[r²SCAN+U] Y₃VO₆(111) surface (space group Ia3̄, No. 206), on: cation (remark: with the H2O and NH3 split): adsorption energy of H2O on a metal or metalloid ion less that of NH3 = -1.50 eV
[r2SCAN meta-GGA] Hf₃SnO₈(110) surface (space group P1, No. 1), on: cation (remark: with the H2O and NH3 split): adsorption energy of H2O on a metal or metalloid ion less that of NH3 = -0.26 eV